DFT results

DFT-r2SCAN predicts that Pt$_{3}$O$_{4}$ (Pm$\bar{3}$n, no. 223) has an optical absorption per unit volume of a small spherical particle in water between 400 and 700 nm of 23 μm²/μm³ and an optical absorption per unit volume of a small spherical particle in water between 700 and 1350 nm of 15 μm²/μm³. DFT-r2SCAN gives HgInF (P4/nmm) an optical absorption per unit volume of a small spherical particle in water between 400 and 700 nm of 8.4 μm²/μm³ and an optical absorption per unit volume of a small spherical particle in water between 700 and 1350 nm of 2.1 μm²/μm³. DFT-r2SCAN gives YPd$_{4}$Al$_{8}$ (I4/mmm, no. 139) an optical absorption per unit volume of a small spherical particle in water between 400 and 700 nm of 15 μm²/μm³ and an optical absorption per unit volume of a small spherical particle in water between 700 and 1350 nm of 5.0 μm²/μm³. DFT-r2SCAN gives U$_{2}$N$_{2}$Se (P$\bar{3}$m1, no. 164) an optical absorption per unit volume of a small spherical particle in water between 400 and 700 nm of 9.4 μm²/μm³ and an optical absorption per unit volume of a small spherical particle in water between 700 and 1350 nm of 7.1 μm²/μm³. DFT-r2SCAN gives ScZr$_{2}$Ga$_{6}$ (P6/mmm, no. 191) an optical absorption per unit volume of a small spherical particle in water between 400 and 700 nm of 12 μm²/μm³ and an optical absorption per unit volume of a small spherical particle in water between 700 and 1350 nm of 4.7 μm²/μm³. DFT-r2SCAN gives MnFePd$_{6}$ (P4/mmm, no. 123) an optical absorption per unit volume of a small spherical particle in water between 400 and 700 nm of 13 μm²/μm³ and an optical absorption per unit volume of a small spherical particle in water between 700 and 1350 nm of 3.7 μm²/μm³. DFT-r2SCAN predicts that Ti$_{2}$NiGa (P4/mmm, no. 123) has an optical absorption per unit volume of a small spherical particle in water between 400 and 700 nm of 12 μm²/μm³ and an optical absorption per unit volume of a small spherical particle in water between 700 and 1350 nm of 5.5 μm²/μm³. DFT-r2SCAN predicts that La$_{2}$Ru$_{2}$Al (Immm, no. 71) has an optical absorption per unit volume of a small spherical particle in water between 400 and 700 nm of 11 μm²/μm³ and an optical absorption per unit volume of a small spherical particle in water between 700 and 1350 nm of 5.1 μm²/μm³. DFT-r2SCAN predicts that Ca$_{2}$Ru$_{2}$Si$_{2}$B (C2/m, no. 12) has an optical absorption per unit volume of a small spherical particle in water between 400 and 700 nm of 16 μm²/μm³ and an optical absorption per unit volume of a small spherical particle in water between 700 and 1350 nm of 6.6 μm²/μm³. DFT-r2SCAN gives Ca$_{2}$AuZn (P2$_{1}$/m, no. 11) an optical absorption per unit volume of a small spherical particle in water between 400 and 700 nm of 41 μm²/μm³ and an optical absorption per unit volume of a small spherical particle in water between 700 and 1350 nm of 4.9 μm²/μm³. DFT-r2SCAN predicts that MgGa$_{8}$Al$_{2}$ (P$\bar{1}$, no. 2) has an optical absorption per unit volume of a small spherical particle in water between 400 and 700 nm of 2.7 μm²/μm³ and an optical absorption per unit volume of a small spherical particle in water between 700 and 1350 nm of 0.71 μm²/μm³. DFT-r2SCAN gives YMgPt$_{4}$Ga$_{2}$ (R$\bar{3}$m, no. 166) an optical absorption per unit volume of a small spherical particle in water between 400 and 700 nm of 24 μm²/μm³ and an optical absorption per unit volume of a small spherical particle in water between 700 and 1350 nm of 3.6 μm²/μm³. DFT-r2SCAN predicts that Ti$_{4}$GeN$_{2}$ (Cmcm, no. 63) has an optical absorption per unit volume of a small spherical particle in water between 400 and 700 nm of 17 μm²/μm³ and an optical absorption per unit volume of a small spherical particle in water between 700 and 1350 nm of 5.1 μm²/μm³. DFT-r2SCAN predicts that Ag$_{3}$Al$_{5}$ (Amm2, no. 38) has an optical absorption per unit volume of a small spherical particle in water between 400 and 700 nm of 8.6 μm²/μm³ and an optical absorption per unit volume of a small spherical particle in water between 700 and 1350 nm of 1.8 μm²/μm³. DFT-r2SCAN gives Sc$_{5}$HfCu$_{6}$ (Cmmm, no. 65) an optical absorption per unit volume of a small spherical particle in water between 400 and 700 nm of 25 μm²/μm³ and an optical absorption per unit volume of a small spherical particle in water between 700 and 1350 nm of 8.9 μm²/μm³. DFT-r2SCAN gives Sr$_{2}$Ag$_{12}$Ga$_{5}$ (R$\bar{3}$m, no. 166) an optical absorption per unit volume of a small spherical particle in water between 400 and 700 nm of 21 μm²/μm³ and an optical absorption per unit volume of a small spherical particle in water between 700 and 1350 nm of 2.7 μm²/μm³.